DFT results

Within DFT (PBEsol), indium bismuthide (InBi) [P4/nmm, no. 129] is found to have a cell volume V of 116.2 Å³ and a number of atoms in the cell of 4.
ScZrCoSi2 [C2/m, no. 12] was studied in DFT (r2SCAN), where its cell volume V equals 318.0 Å³ and its number of atoms in the cell equals 20.
Within DFT (r2SCAN), Cs2RuPbH6 [Fm-3m, no. 225] is found to have a unit-cell volume of 623.2 Å³ and a number of atoms in the cell of 40.
Within r2SCAN+rVV10, CsCd3AuTe4 [C222, no. 21] is found to have a volume of the unit cell (Z = 4) of 1270 Å³ and a volume per atom of 35.28 Å³.
Within PET-OMat-S (machine-learned potential), Pt2Pd2GeSi3 [Pm] is found to have a volume of the unit cell (8 atoms) of 124.9 Å³ and a volume per atom of 15.61 Å³.
In3GaN4 [Pm, no. 6] was studied in rev-vdW-DF2, where its unit-cell volume equals 120.0 Å³, its number of formula units Z equals 1 and its volume per atom equals 15.00 Å³.
GdPt2Ga2 [P4/nmm, no. 129] was studied in DFT (r2SCAN), where its volume of the unit cell equals 184.4 Å³ and its number of atoms in the cell equals 10.
Within DFT (r2SCAN), Ti2PdC [P6_3/mmc, no. 194] is found to have a unit cell volume (Z = 2) of 104.6 Å³.
Within PBE+U, CaVFeO4 [Pnma] is found to have a volume of the unit cell (Z = 4) of 308.6 Å³.
sodium bismuth sulfide (NaBiS2) [R-3m, no. 166] was studied in DFT (PBE), where its unit cell volume (hexagonal axes, 12 atoms) equals 293.6 Å³.
Within DFT (r2SCAN), In2Al3As2Sb3 [Imm2, no. 44] is found to have a unit cell volume of 577.2 Å³, a number of formula units Z of 2 and a volume per atom of 28.86 Å³.
Pt3CdGa2 [P4/mmm] was studied in DFT (r2SCAN), where its volume of the conventional unit cell (Z = 1) equals 93.90 Å³.
Within DFT (r2SCAN), Na2GeSi [C2/c] is found to have a unit cell volume of 770.2 Å³, a number of atoms in the cell of 32 and a volume per atom of 24.07 Å³.
Li3PtGe [P-6, no. 174] was studied in DFT (r2SCAN), where its conventional cell volume equals 76.15 Å³ and its number of atoms in the cell equals 5.
Within MACE-MPA-0 (machine-learned potential), TaSiSb [P4/nmm, no. 129] is found to have a cell volume V (6 atoms) of 109.8 Å³.
Within DFT (r2SCAN), Al6PAs5 [P3m1, no. 156] is found to have a unit cell volume (12 atoms) of 269.8 Å³ and a volume per atom of 22.49 Å³.
Within PET-MAD-S 1.6 (machine-learned potential), Ge5S2Se3 [I4/mmm, no. 139] is found to have a cell volume of 429.4 Å³, a number of formula units Z of 2 and a volume per atom of 21.47 Å³.
Within DFT (r2SCAN), A15 Cr3Ge is found to have a unit cell volume (8 atoms) of 93.54 Å³ and a volume per atom of 11.69 Å³.
Within DFT (r2SCAN), La2FeCuC [P4/mmm, no. 123] is found to have a conventional cell volume (Z = 1) of 105.4 Å³ and a volume per atom of 21.08 Å³.
Ta3C2 [R-3c] was studied in DFT (r2SCAN), where its unit-cell volume (hexagonal axes) equals 383.7 Å³, its number of atoms in the cell equals 30 and its volume per atom equals 12.79 Å³.
Within MACE-MPA-0 (machine-learned potential), Zr2VMo [R-3m] is found to have a unit-cell volume (hexagonal axes) of 224.0 Å³, a number of atoms in the cell of 12 and a volume per atom of 18.66 Å³.
Ti2NbAu [Fm-3m, no. 225] was studied in DFT (r2SCAN), where its volume of the unit cell equals 264.6 Å³ and its number of formula units Z equals 4.
Within DFT (r2SCAN), AgKIn2O2 [Cm, no. 8] is found to have a cell volume V of 265.5 Å³, a number of atoms in the cell of 12 and a volume per atom of 22.12 Å³.
CuIn5Se8 [F-43m] was studied in DFT (r2SCAN), where its cell volume V (Z = 4) equals 1430 Å³ and its volume per atom equals 25.53 Å³.
Within r2SCAN+rVV10, Fr2PbPoSe [P2_1/m, no. 11] is found to have a conventional cell volume of 509.1 Å³, a number of formula units Z of 2 and a volume per atom of 50.91 Å³.
Zr5Ni2Pt [P-4m2, no. 115] was studied in GAM, where its cell volume V equals 150.5 Å³ and its number of atoms in the cell equals 8.
Within DFT (PBEsol), Ba2Ag2CSe [P-6m2] is found to have a cell volume V (6 atoms) of 146.1 Å³.
Within r2SCAN+rVV10, Y2Ti3O9 [Pna2_1, no. 33] is found to have a volume of the unit cell of 651.8 Å³ and a number of formula units Z of 4.
Within r2SCAN+D4, WSiTe [P4/nmm, no. 129] is found to have a volume of the conventional unit cell (Z = 2) of 118.5 Å³.
Within DFT (r2SCAN), Sr3ZrNb2O9 [P-3m1, no. 164] is found to have a unit cell volume of 202.7 Å³ and a number of atoms in the cell of 15.
K2Pb3F8 [C2/m] was studied in DFT (r2SCAN), where its unit cell volume (26 atoms) equals 571.2 Å³.
α-cobalt [P6_3/mmc, no. 194] was studied in MEAM (force field), where its conventional cell volume equals 22.10 Å³ and its number of atoms in the cell equals 2.